| Crystal | Symmetry | Theory | Remark | Magnetic moment per formula unit [μB] |
|---|---|---|---|---|
| BaSrIrO₄ | I4mm, No. 107 | GGA-PBE | doubtful | 0.23 |
| Ba₂CdAs₂ | Cmc2₁, No. 36 | optB86b-vdW | - | 0.00 |
| Fe₃Ni₄Zn | P4/mmm, No. 123 | r²SCAN | - | 11.41 |
| BiInMoO₆ | Pca2₁, No. 29 | r²SCAN | - | 0.00 |
| Mn₃SO₆ | R3, No. 146 | GGA-PBEsol | other calculations of this phase find no net moment | 5.0 |
| KGdTe₄ | P4/nbm, No. 125 | LDA+U | other calculations of this phase find no net moment | 7.04 |
| Y₂BeSi₂ | Cmcm, No. 63 | r²SCAN | the magnetic order is undecided | 0.00 |
| LaV2O6 | C2/m | HSE | another spin order may be lower | 1.00 |
| MgBeF₄ | I4₁/amd, No. 141 | PBE0 | - | 0.00 |
| Li4V2F9 | P-3c1 | r²SCAN | the magnetic order is undecided | 5.00 |
| Ti₂Mo₃N₆ | P6₃/mcm, No. 193 | r²SCAN | the magnetic order is undecided | 0.74 |
| RbAg₃Al₂ | P6/mmm, No. 191 | r²SCAN | - | 0.00 |
| Mn₃Fe₉Sn₈ | R-3m, No. 166 | r²SCAN | the magnetic order is undecided | 32.35 |
| disodium tin hexahydroxide | R-3, No. 148 | r²SCAN+rVV10 | - | 0.00 |
| VTi2Se4Te2 | C2/m | r²SCAN+SOC | another spin order may be lower | 1.50 |
| K₂ZnOsO₆ | Fm-3m, No. 225 | r²SCAN | - | 0.00 |
| Na₃Ir₂O₆ | R-3, No. 148 | r²SCAN | - | 0.00 |
| Sr2Ag2InH4 | Immm | r²SCAN | - | 0.42 |
| La₂AgMnSe₅ | Cmcm, No. 63 | r²SCAN | - | 4.14 |
| potassium trifluorochromate(II) | C2/m, No. 12 | LDA | other calculations of this phase find no net moment | 4.0 |
| cubic monostrontium ruthenate | - | GGA-PBEsol | doubtful | 1.52 |
| VMnRuAl | F-43m, No. 216 | r²SCAN | - | 1.01 |
| Ni₃Pd₁₁Sb₂ | C2/m, No. 12 | r²SCAN | the magnetic order is undecided | 2.52 |
| LiGdO₂ | I4₁/amd, No. 141 | GGA-PBE | another spin order may be lower | 7.0 |